| crystal | space group | system | theory | remark | surface energy [J/m²] |
|---|---|---|---|---|---|
| CuAl₃Sb₂Te₂ | P4̄m2, tetragonal | (100) surface | r2SCAN | may be polar | 0.6 |
| Co₇Pt₆ intermetallic | R3̄m, rhombohedral | (022̄1) surface | r2SCAN | - | 2.0 |
| Ag₂HgGeSe₃S | P1, triclinic | (010) surface | r2SCAN | - | 0.2 |
| barium chromium oxide (Ba₂CrO₅) | C2/m, monoclinic | (201̄) surface, ISPIN = 1 | r2SCAN | - | 0.3 |